First-principles data

DFT-r2SCAN gives YGe2 (Cmmm) a SC gap of 0.24 meV, a superconducting gap spread of 54 %, a London length λL of 68 nm, a superconducting coherence length of 350 nm, a renormalized Sommerfeld coefficient γ0(1 + λep) of 3.1 mJ/(K² mol of formula units) and a D(EF) including both spins of 0.27 per eV per atom.

r²SCAN+U gives PtHgCuO4 (Imma) a size of the spin moment per copper atom with spin-orbit interaction included of 0.67 μ_B.

r²SCAN+rVV10 with HSE06 band edges gives Se vacancy in Tc3Se4I (P21/c) (site 4e at 0.3 0.6 0.26) a ZPL energy for electron capture by the +1 charge state of 1.16 eV, a lattice relaxation energy for electron capture by the +1 charge state of 0.08 eV, a peak emission energy Eem for electron capture at charge +1 (if radiative) of 1.07 eV and a PL FWHM (300 K, electron capture, initial charge +1) of 0.15 eV.

DFT-r2SCAN gives the (0001) Al3La9O2 surface (P-3m1) (La3Al-terminated, with O beneath) a surface formation energy of 0.90 J m-2.

DFT-r2SCAN predicts that Ti8GaN4 (I4/m) has an electric field gradient Vzz at Ga of 3.26 ×10²¹ V/m², an asymmetry parameter of the electric field gradient at Ga of 0.00, a Ga quadrupolar coupling constant CQ (absolute value) of 13.5 MHz, a highest-frequency Ga NQR line of 6.75 MHz, an electric field gradient Vzz at N of -0.57 ×10²¹ V/m² and an asymmetry parameter of the electric field gradient at N of 0.87.

DFT-r2SCAN predicts that Np3GdK4O12 (Im-3m) has a cohesive energy of 5.71 eV atom⁻¹, a ρ of 6.43 g/cm^3 and a formation energy per atom including spin-orbit coupling of -3.005 eV atom⁻¹.

r²SCAN with HSE06 band edges gives C on O's site in BaSi2O5 (Pnma) (site 4c at 0.34 0.25 0.04) (remark: further charges may be stable) an E_ZPL (hole capture, initial charge -1) of 3.63 eV, a structural relaxation energy after a defect of charge -1 captures a hole of 1.27 eV, a mean phonon energy Eph for capture of a hole by the -1 charge state of 71 meV, a Huang–Rhys factor S (lower bound, hole capture, q = -1) of 17.9, a classical barrier for nonradiative hole capture in charge state -1 of 1.09 eV and a luminescence peak if a centre of charge -1 captures a hole radiatively of 2.36 eV.

DFT-r2SCAN gives GaPtF6 (P-1) a ratio of bulk modulus to shear modulus of 1.48, a longitudinal sound velocity vL of 3.59 km s⁻¹, a S-wave velocity VS of 2.14 km s⁻¹, an average sound velocity of 2.37 km s⁻¹, a Debye temp. of 305 K and a κL,min of 0.82 W m⁻¹ K⁻¹.